We ran DFT-r2SCAN on Pd₈P (space group I4/mmm) and found that its real permittivity ε′ at 633 nm is -16 and its dielectric loss factor ε″ at 633 nm wavelength is 21.
We ran DFT-r2SCAN on NiZnSb₂ (space group P3̄m1) and found that its real permittivity ε′ at 633 nm is -14 and its dielectric loss factor ε″ at 633 nm wavelength is 21.
When Ti₂IrPd (space group P4/mmm) is calculated with DFT-r2SCAN, the real permittivity ε′ at 633 nm is -4.1 and the dielectric loss factor ε″ at 633 nm wavelength is 23.
We ran DFT-r2SCAN on Ca₂IrCu₂ (space group C2/c) and found that its real permittivity ε′ at 633 nm is -0.59 and its dielectric loss factor ε″ at 633 nm wavelength is 17.
We ran DFT-r2SCAN on Ca₃Au₈Bi (space group R3m) and found that its real permittivity ε′ at 633 nm is -8.6 and its dielectric loss factor ε″ at 633 nm wavelength is 17.
We ran DFT-r2SCAN on YHfCu₂Sn₂ (space group P3̄m1) and found that its real permittivity ε′ at 633 nm is 3.5 and its dielectric loss factor ε″ at 633 nm wavelength is 19.
When CaMnIrSi₂ (space group I4̄m2) is calculated with DFT-r2SCAN, the real permittivity ε′ at 633 nm is 3.3 and the dielectric loss factor ε″ at 633 nm wavelength is 19.
We ran DFT-r2SCAN on Y₆AsS₅ (space group C2/m) and found that its real permittivity ε′ at 633 nm is -4.7 and its dielectric loss factor ε″ at 633 nm wavelength is 1.4.
We ran r²SCAN+rVV10 on LaSbSe (space group P4/nmm) and found that its dielectric loss factor ε″ at 633 nm wavelength is 3.9.
We ran DFT-r2SCAN on Fe₃Al (space group I4/mmm) and found that its real permittivity ε′ at 633 nm is -1.4 and its dielectric loss factor ε″ at 633 nm wavelength is 20.
When Ca₂Pt₄Zn₃Ga (space group P4̄m2) is calculated with DFT-r2SCAN, the real permittivity ε′ at 633 nm is -11 and the dielectric loss factor ε″ at 633 nm wavelength is 18.
We ran DFT-r2SCAN on Pd₈Sb₂Se (space group C2/m) and found that its real permittivity ε′ at 633 nm is -2.2 and its dielectric loss factor ε″ at 633 nm wavelength is 15.
We ran DFT-r2SCAN on VCoNiGa (space group I-4m2) and found that its real permittivity ε′ at 633 nm is 24 and its dielectric loss factor ε″ at 633 nm wavelength is 31.
When Pd3Ag (space group Cmmm) is calculated with DFT-r2SCAN, the real permittivity ε′ at 633 nm is -11 and the dielectric loss factor ε″ at 633 nm wavelength is 16.
We ran DFT-r2SCAN on La₃Ni₂PdSn₃ (space group P6̄2m) and found that its real permittivity ε′ at 633 nm is 3.3 and its dielectric loss factor ε″ at 633 nm wavelength is 22.
When Ca₂MgAu₉Zn₂ (space group C222) is calculated with DFT-r2SCAN, the real permittivity ε′ at 633 nm is -14 and the dielectric loss factor ε″ at 633 nm wavelength is 20.